Calculated properties

## CaMg2CrN4 (Pmn21)
r²SCAN results
electron effective mass: 2.80 m_e

## KH4F5 (I4_1/a), Se-on-F substitution (Se_{F}) (3-fold site), 1 in every 20 substituted
LDA results
net spin moment of the cell: 1 μB